{"formula": "ThGaCsS₄", "sg": "P2₁/m", "xc": "r2SCAN+rVV10 shifted to the HSE06 gap", "refractive index at long wavelengths": 2.27, "electronic permittivity": 5.16, "refractive index at 589 nm": 2.38, "birefringence at long wavelengths": 0.099, "birefringence at 589 nm": 0.127, "Abbe number": 16}
{"formula": "Bi₂Sr₂Se₅", "sg": "P3̄m1", "xc": "r2SCAN+rVV10 shifted to the HSE06 gap", "refractive index at long wavelengths": 3.06, "electronic permittivity": 9.36, "refractive index at 589 nm": 3.74, "birefringence at long wavelengths": 0.209, "birefringence at 589 nm": 0.518, "onset of direct absorption at 1 per μm [eV]": 1.85}
{"formula": "Cs₂HgN₂O₆", "sg": "C2/m", "xc": "r2SCAN shifted to the HSE06 gap", "refractive index at long wavelengths": 1.68, "electronic permittivity": 2.83, "refractive index at 589 nm": 1.72, "birefringence at long wavelengths": 0.215, "birefringence at 589 nm": 0.242, "Abbe number": 26}
{"formula": "LiLa(CO3)2", "sg": "C2/c", "xc": "r2SCAN shifted to the HSE06 gap", "refractive index at long wavelengths": 1.69, "electronic permittivity": 2.85, "refractive index at 589 nm": 1.70, "birefringence at long wavelengths": 0.145, "birefringence at 589 nm": 0.150, "Abbe number": 65}
{"formula": "Ba₄AsPBr₂", "sg": "P2/m", "xc": "r2SCAN+rVV10 shifted to the HSE06 gap", "refractive index at long wavelengths": 2.34, "electronic permittivity": 5.49, "refractive index at 589 nm": 2.70, "birefringence at long wavelengths": 0.024, "birefringence at 589 nm": 0.039, "onset of direct absorption at 1 per μm [eV]": 1.81}
{"formula": "NpMnPbO₅", "sg": "P1̄", "xc": "r2SCAN+U shifted to the HSE06 gap", "refractive index at long wavelengths": 2.25, "electronic permittivity": 5.08, "refractive index at 589 nm": 2.40, "birefringence at long wavelengths": 0.192, "birefringence at 589 nm": 0.220, "onset of direct absorption at 1 per μm [eV]": 2.66}
{"formula": "tetragonal ScKRb₂F₆", "xc": "r2SCAN shifted to the HSE06 gap", "refractive index at long wavelengths": 1.44, "electronic permittivity": 2.07, "refractive index at 589 nm": 1.45, "birefringence at long wavelengths": 0.002, "birefringence at 589 nm": 0.002, "Abbe number": 90}
{"formula": "Tl3BiCl6", "sg": "P42/m", "xc": "r2SCAN+rVV10 shifted to the HSE06 gap", "refractive index at long wavelengths": 2.16, "electronic permittivity": 4.66, "refractive index at 589 nm": 2.25, "birefringence at long wavelengths": 0.033, "birefringence at 589 nm": 0.036, "Abbe number": 16}
{"formula": "Ba2PoI2", "sg": "P-3m1", "xc": "r2SCAN+rVV10 shifted to the HSE06 gap", "refractive index at long wavelengths": 2.11, "electronic permittivity": 4.44, "refractive index at 589 nm": 2.23, "birefringence at long wavelengths": 0.041, "birefringence at 589 nm": 0.057, "Abbe number": 12}
{"formula": "ordered SnSe₀.₅S₁.₅", "sg": "P1̄", "xc": "r2SCAN+rVV10 shifted to the HSE06 gap", "refractive index at long wavelengths": 2.68, "electronic permittivity": 7.17, "refractive index at 589 nm": 2.91, "birefringence at long wavelengths": 0.157, "birefringence at 589 nm": 0.186, "onset of direct absorption at 1 per μm [eV]": 2.21}
{"formula": "CrUO₄ (chromium uranate)", "sg": "Pbcn", "xc": "r2SCAN+U shifted to the HSE06 gap", "refractive index at long wavelengths": 2.25, "electronic permittivity": 5.06, "refractive index at 589 nm": 2.34, "birefringence at long wavelengths": 0.097, "birefringence at 589 nm": 0.111, "Abbe number": 18}
{"formula": "AlK₆P₃", "sg": "P2₁/m", "xc": "r2SCAN+rVV10 shifted to the HSE06 gap", "refractive index at long wavelengths": 2.36, "electronic permittivity": 5.57, "refractive index at 589 nm": 2.82, "birefringence at long wavelengths": 0.262, "birefringence at 589 nm": 0.609, "onset of direct absorption at 1 per μm [eV]": 1.82}